{"formula": "BaLa4", "sg": "I4/mmm", "xc": "r²SCAN", "Ba 5d partial density of states at the Fermi level per eV per Ba atom": 1.16, "La 5d partial density of states at the Fermi level per eV per La atom": 0.84, "La 4f partial density of states at the Fermi level per eV per La atom": 0.085}
{"formula": "Ag1 Cl6 Ir1 K2", "sg": "R3̄", "xc": "r²SCAN+rVV10", "electric field gradient V_zz at Cl [×10²¹ V/m²]": 20.6, "electric field gradient asymmetry η at the chlorine nucleus": 0.03, "magnitude of e²qQ/h at the Cl site [MHz]": 40.6, "highest pure quadrupole resonance frequency of chlorine [MHz]": 20.3}
{"formula": "Ru2CuAl", "sg": "P4/mmm", "xc": "PET-OMAD-S (machine-learned potential)", "cell volume per atom [Å³ per atom]": 12.8}
{"formula": "Ni4 Si4 Sr1", "sg": "P4₂/nmc", "xc": "r²SCAN", "magnitude of e²qQ/h at the Ni site [MHz]": 5.32, "highest pure quadrupole resonance frequency of nickel [MHz]": 2.66, "electric field gradient V_zz at Si [×10²¹ V/m²]": -3.10, "electric field gradient asymmetry η at the silicon nucleus": 0.27}
{"formula": "Mg2Rh2Zn", "sg": "P4/mbm", "xc": "r²SCAN", "mean atoms-in-molecules (AIM) basin volume for Mg [Å³]": 5.9, "mean atoms-in-molecules (AIM) basin volume for Rh [Å³]": 25.9, "mean atoms-in-molecules (AIM) basin volume for Zn [Å³]": 16.5}
{"formula": "Ba1 Co1 La1 O6 Ta1", "sg": "Cm", "xc": "HSE06", "calculated direct band gap [eV]": 4.19, "calculated E_gap with SO coupling [eV]": 4.00}
{"formula": "La2MnRhSi4", "sg": "Amm2", "xc": "r²SCAN", "mean atoms-in-molecules (AIM) basin volume for La [Å³]": 21.2, "mean atoms-in-molecules (AIM) basin volume for Mn [Å³]": 13.1, "mean atoms-in-molecules (AIM) basin volume for Rh [Å³]": 20.4, "mean atoms-in-molecules (AIM) basin volume for Si [Å³]": 19.3}
{"formula": "MgZn3W4O16", "sg": "P2", "xc": "r²SCAN", "cell volume per atom [Å³ per atom]": 10.9}